{"formula": "LaPtGe3", "sg": "P2/m", "xc": "r²SCAN", "mean interband ε2 from 800 to 2500 nm": 29}
{"formula": "BaSrZn2Si2", "sg": "P-3m1", "xc": "r²SCAN", "mean interband ε2 from 800 to 2500 nm": 11}
{"formula": "SbZn", "sg": "#2", "xc": "r2SCAN+rVV10", "mean interband ε2 from 800 to 2500 nm": 11}
{"formula": "Sc5PTe5", "sg": "C2/m", "xc": "r2SCAN+rVV10", "mean interband ε2 from 800 to 2500 nm": 5.6}
{"formula": "GaNb5Sn2", "sg": "#140", "xc": "r²SCAN", "mean interband ε2 from 800 to 2500 nm": 40}
{"formula": "Bi4Ca2Zn3", "sg": "#64", "xc": "r2SCAN+rVV10", "mean interband ε2 from 800 to 2500 nm": 22}
{"formula": "InRh2Te3", "sg": "#164", "xc": "r²SCAN", "mean interband ε2 from 800 to 2500 nm": 34}
{"formula": "NiSb7Zr3", "sg": "#62", "xc": "r²SCAN", "mean interband ε2 from 800 to 2500 nm": 33}